Simulation summary

* Fe(CF3SO3)2·6H2O [P-1, no. 2]: r2SCAN+U+rVV10 unit-cell volume (Z = 1) 357.4 Å³, volume per atom 10.21 Å³
* MgCo6Ga6 [P6/mmm, no. 191]: SevenNet-l3i5 (machine-learned potential) unit-cell volume 173.0 Å³, number of formula units Z 1, volume per atom 13.31 Å³
* CaLaZnNbO6 [P1, no. 1]: SevenNet-0+D3(BJ) (machine-learned potential) unit-cell volume (Z = 1) 126.0 Å³
* CoCuPt8 [Cmmm, no. 65]: HSE06 (remark: doubtful) unit-cell volume 293.8 Å³, number of atoms in the cell 20, volume per atom 14.69 Å³
* AgHg2GaS4 [I-42m, no. 121]: PBEsol unit-cell volume (16 atoms) 369.5 Å³
* Ca2HfO4 [I4/mmm, no. 139]: HSE06 unit-cell volume (Z = 2) 196.9 Å³
* TiVBr6 [C2, no. 5]: r2SCAN+U+rVV10 unit-cell volume 897.3 Å³, number of formula units Z 4
* CaIn2SnO6 [R3, no. 146]: MACE-MPA-0 (machine-learned potential) unit-cell volume (hexagonal axes, Z = 3) 405.0 Å³